DFT results

We ran BLYP on Au₂Zr (I4/mmm, No. 139) and found that its electronic density of states near the Fermi level (within about 0.2 eV) is 0.667 states/eV per atom and its Fermi-surface average of vF is 2.605 10⁵ m/s. We ran r2SCAN meta-GGA on Zr₃HfSc₄N₈ (R3̄m, No. 166) and found that its wavelength of the reflectance dip is 490 nm and its reflectance at the dip is 1 %.